Computed values

r2SCAN+U gives Rb$_2$PuBr$_4$Cl$_2$ in C2/m a hull distance of 8 meV atom⁻¹ and a ρ$_{calc}$ of 4.29 g/cc.
r2SCAN gives Ca$_2$NiPt$_3$Sb$_4$ in P$\bar{4}$m2 an electronic density of states N(E$_F$) with SO coupling of 0.49 per eV per atom.
r2SCAN+rVV10 gives C$_{24}$H$_{26}$N$_2$O$_{14}$Zn$_2$ in P$\bar{1}$ an elastic modulus c$_{45}$ of -2.0 GPa, an elastic modulus c$_{46}$ of -5.1 GPa and an elastic modulus c$_{56}$ of -0.7 GPa.
r2SCAN+rVV10 gives K$_2$AgSbCl$_6$ in P$\bar{1}$ an out-of-plane hole effective mass (⊥ ab) of 0.27 m_0, a [1$\bar{1}$0] hole mass of 0.86 m_0 and an effective hole mass 2° away from the [110] direction of 1.1 m_0.